DFT results

We ran r2SCAN meta-GGA on a chemically disordered alloy of ZnGe0.357Si0.643As2 (space group I-42d) and found that its cell volume per atom is 22 Å3/atom.

When a sheet of AgGeSeS2 (space group C2/m) (2 layers) is calculated with r2SCAN+D3(BJ), the energy of cleavage is 0.3 J m-2.

When Sr5CaTe6 (space group C2/m) (absolute temperature 600 K) is calculated with r2SCAN+rVV10, the median free path of the heat carriers is 15 nm, the median velocity of the phonons responsible for heat conduction is 1.8 km/s and the median τph (heat carriers) is 7.9 ps.

We ran DFT (PBEsol) on CaNi2As2 (space group I4/mmm) and found that its shear modulus G is 46 GPa and its Young's modulus E is 118 GPa.

When Ba6Sr7Ca16 (space group Fm-3m) is calculated with r2SCAN meta-GGA, the magnetic moment per atom is 0.0 μ_B/atom.

We ran r2SCAN with HSE06 band edges on antisite Pt on the Sm sublattice in BaSm2PtO5 (space group P4/mbm) (optimal growth conditions for forming the defect) and found that its formation energy ΔEf with the Fermi level at the center of the bandgap is 1.78 eV.

We ran r2SCAN+rVV10 on BaP (space group P-62m) and found that its Ba 5p orbital occupancy per atom is 6.0, its centre of gravity of the occupied Ba 5p states with respect to the top of the valence band is -13.14 eV, its P 3p orbital occupancy per atom is 4.5 and its centre of gravity of the occupied P 3p states with respect to the top of the valence band is -1.76 eV.

When Sc3MgCo2 (space group P4/mmm) (double counting: fixed, kelvin: 600) is calculated with r2SCAN+DMFT at 600 K with a fixed double counting, the spectral weight on magnetic ions normalised to the total at the poorer edge of the DMFT energy gap, assigned 0 if there is no gap or a broad band sets it is 0.00 %.

When Ca10(PO4)6Se (space group P-3) is calculated with r2SCAN meta-GGA, the average phonon frequency of the Ca atoms is 206 cm-1, the average phonon frequency of the P atoms is 644 cm-1, the average phonon frequency of the O atoms is 493 cm-1 and the average phonon frequency of the Se atoms is 134 cm-1.

We ran r2SCAN meta-GGA on TiGe7O16 (space group P2/m) and found that its crystallographic density Dx is 5.95 g/cm³, its energy above the convex hull of competing phases is 4 meV per atom and its atomisation energy per atom is 5.22 eV per atom.

We ran r2SCAN+rVV10 on LaBi3O6 (space group P1) and found that its E_f is -1.9 eV per atom.

When MgScAlO4 (space group P21/m) is calculated with r2SCAN+rVV10, the shear modulus G is 80 GPa and the Young's modulus E is 208 GPa.

We ran r2SCAN meta-GGA on MgSn4 (space group P2_1/c) and found that its electronic density of states at the Fermi level N(EF) is 0.36 per eV per atom.

We ran r2SCAN meta-GGA on YMgAgZn (space group F-43m) and found that its calculated VBM–CBM gap is 0.0 eV.

We ran r2SCAN+rVV10 on a film of pyrochlore-type La2Zr2O7(110) on cubic BaF2(110) and found that its work of separation per unit area is 0.62 J m-2, its shortest film–substrate distance is 2.27 Å and its potential step due to the interface dipole is 0.94 eV.

We ran r2SCAN meta-GGA on Sn replacing In next to W replacing In in bixbyite indium oxide and found that its pairing energy ((Sn_In-W_In) (q = +4) from Sn_In (q = +1) + W_In (q = +3), positive means attraction) is -0.99 eV.